First-principles data

Compound  Symmetry  System  Functional  Remark  Result
In2Al2PAs3  Cmm2  -  r2SCAN meta-GGA  -  shear sound speed (polycrystalline) 2.885 km/s; elastic-constant Debye temperature TD 327.8 K
LaNaSe2  R-3m, no. 166  -  r2SCAN+D3(BJ)-ATM  -  average high-frequency dielectric constant 5.302; long-wavelength index of refraction (isotropic average) 2.303; birefringence (ne − no) -0.265
Cu2Mg2(PO4)2(OH)2·5H2O  C2/c  -  r2SCAN+U+rVV10  -  magnitude of the Mg quadrupole coupling constant 1.58 MHz; maximum magnesium nuclear quadrupole resonance (NQR) frequency 0.460 MHz; Vzz(P) 3.12 ×10²¹ V/m²; (Vxx − Vyy)/Vzz at the P site 0.30
Mn2O2H2BrCl  P3m1, no. 156  -  r2SCAN+U+rVV10 shifted to the HSE06 gap  -  refractive index for 589 nm light polarised normal to the c axis 1.90; refractive index along the c axis at 589 nm 1.91
AlGe  Cm  -  r2SCAN meta-GGA  -  density of electronic states at εF 0.22 per eV per atom
IrRu2  C2/m, no. 12  -  r2SCAN meta-GGA  -  density of electronic states at εF 0.77 per eV per atom
BiSn5Sb4  Fmmm, no. 69  As_Sn defect (next to 1 Bi and 5 Sb), sublattice concentration 1/15  r2SCAN meta-GGA  doubtful: the cell, or its vacuum, may be too small for this result  mean dopant–neighbour distance over the 6 closest atoms 3.061 Å
PbSn3Pd2  Pn-3m, no. 224  -  DFT (PBEsol)  -  E_form -0.36 eV/atom